{"formula": "rock-salt magnesium oxide", "case": "uniaxially strained by +1.6% along [001], zero transverse strain", "xc": "DFT-PBEsol", "mean NN distance [Å]": 2.105, "shortest O nearest-neighbour distance [Å]": 2.105, "d_max from O to its first coordination shell [Å]": 2.139}
{"formula": "HfTiN2", "sg": "P4/mmm", "case": "(110) surface, 6.6 Å film", "xc": "DFT (r2SCAN)", "mean NN distance [Å]": 2.132, "distance between the top and bottom atomic planes of the slab [Å]": 4.539, "min. internuclear distance [Å]": 2.007}
{"formula": "ordered SnSe₀.₅Te₀.₅", "sg": "#11", "case": "two-dimensional crystal, 1 monolayer", "xc": "r2SCAN+rVV10", "mean NN distance [Å]": 2.792, "thickness d from the bottommost to the topmost atom [Å]": 3.080, "lattice parameter a [Å]": 4.357, "lattice parameter b [Å]": 9.070}
{"formula": "Mg3Sb2", "sg": "P-3m1", "case": "+2% uniaxial strain along [11-20], other dimensions held", "xc": "DFT (r2SCAN)", "mean NN distance [Å]": 2.891, "shortest Sb nearest-neighbour distance [Å]": 2.837, "d_max from Sb to its first coordination shell [Å]": 3.155}
{"formula": "ZrIr₃", "sg": "#221", "case": "at the lattice parameters of TiIr₃", "xc": "DFT-PBEsol", "mean NN distance [Å]": 2.711, "mean distance between the zirconium site and the 12 closest atoms [Å]": 2.711}
{"formula": "ordered GaTe₀.₅Se₀.₅", "sg": "#186", "case": "two-dimensional crystal, 3-layer", "xc": "r2SCAN+D3(BJ)", "mean NN distance [Å]": 2.497, "thickness d from the bottommost to the topmost atom [Å]": 21.43, "mean interlayer spacing ⟨d⟩ [Å]": 8.292}
{"formula": "Ti4V2CN", "sg": "P-3m1", "case": "on the lattice of Ti4Al2CN", "xc": "DFT (r2SCAN)", "mean NN distance [Å]": 2.285, "mean distance between the vanadium site and the 12 closest atoms [Å]": 2.919}
{"formula": "GaAlO3", "sg": "R-3", "case": "(0001) surface, 13.4 Å film", "xc": "DFT-PBE", "mean NN distance [Å]": 1.877, "distance between the top and bottom atomic planes of the slab [Å]": 11.45, "min. internuclear distance [Å]": 1.790}
{"formula": "ordered Ga₀.₅Al₀.₅As", "sg": "#156", "case": "uniaxially strained by +3.6% along [0001], zero transverse strain", "xc": "DFT-PBEsol", "mean NN distance [Å]": 2.480, "shortest As nearest-neighbour distance [Å]": 2.476, "d_max from As to its first coordination shell [Å]": 2.535}
{"formula": "Ni", "case": "(111) film, about 10 Å thick, with Ag for the outermost Ni", "xc": "DFT-PBE", "mean NN distance [Å]": 2.479, "thickness d from the bottommost to the topmost atom [Å]": 8.854, "substituent–host nearest-neighbor distance in the film [Å]": 2.809}
{"formula": "niobium carbide (NbC)", "sg": "#221", "case": "at the lattice parameters of NbO", "xc": "DFT (r2SCAN)", "mean NN distance [Å]": 2.109, "mean distance between the carbon site and the 4 closest atoms [Å]": 2.109}
{"formula": "CuRu₃", "sg": "#187", "case": "at the lattice parameters of MoRu₃", "xc": "DFT-PBEsol", "mean NN distance [Å]": 2.641, "mean distance between the copper site and the 12 closest atoms [Å]": 2.723}